First-principles data

We ran r2SCAN+U on iron fluoride (FeF2) [Pbca, No. 61] and found that its electron effective mass m* is 0.55 m₀. When GeO12Te3Tl2 [R-3m, No. 166] is calculated with r2SCAN, the electron effective mass m* is 0.42 m₀. When C4H8O2S2 [P21/c] is calculated with r2SCAN+rVV10, the electron effective mass m* is 1.80 m₀. When yttrium scandium indium nitride (YScInN3) [Imm2, No. 44] ([001] axis strained uniaxially by -0.75%) is calculated with PBEsol, the electron effective mass m* is 0.38 m₀. We ran r2SCAN on K2ZnO2 [Ibam] and found that its electron effective mass m* is 0.39 m₀. We ran r2SCAN on potassium gold phosphide (K5AuP2) [R-3m, No. 166] and found that its electron effective mass m* is 0.29 m₀. We ran HSE06 on S2SeSnZn2 [C2/m, No. 12] and found that its electron effective mass m* is 0.52 m₀. We ran PBEsol on Cs2KGaF6 [Fm-3m] and found that its electron effective mass m* is 0.48 m₀. When CdHgMgTe4Zn [Pm, No. 6] is calculated with HSE12, the electron effective mass m* is 0.12 m₀. When hafnium tungsten oxide (HfWO5) [Pm, No. 6] (+2% equibiaxial strain in (001)) is calculated with r2SCAN (remark: doubtful), the electron effective mass m* is 1.12 m₀. When gallium niobium oxide (GaNbO4) [I-4, No. 82] is calculated with r2SCAN+rVV10, the electron effective mass m* is 0.80 m₀. We ran r2SCAN+rVV10 on CaN2Cl2 [C2/m] and found that its electron effective mass m* is 2.00 m₀. When sodium osmium hydride (Na3OsH7) [P42/mnm, No. 136] is calculated with r2SCAN, the electron effective mass m* is 0.81 m₀. When niobium iron arsenide (NbFeAs) [F-43m, No. 216] is calculated with r2SCAN, the electron effective mass m* is 0.33 m₀. When C6H4BrNO [P21, No. 4] is calculated with LDA (remark: doubtful: it relaxed to a cell whose proportions differ from the given one's by over 8%), the electron effective mass m* is 0.96 m₀. When Rb6BrCl2F3 [C2/m] is calculated with r2SCAN+rVV10, the electron effective mass m* is 0.45 m₀.